Calculated properties

| crystal | space group | method | result |
|---|---|---|---|
| Na3NbO4 | I-42m | r²SCAN | cell volume (16 atoms) 253.9 Å³; volume per atom 15.87 Å³ |
| Ta3FeS6 | P6322 | PET-OMat-S (machine-learned potential) | unit cell volume (20 atoms) 332.6 Å³ |
| CsK2Tl3I6 | Cm | LDA | unit cell volume (24 atoms) 1004 Å³ |
| Sc3O4 | Cmmm | r²SCAN | conventional cell volume (Z = 2) 169.4 Å³ |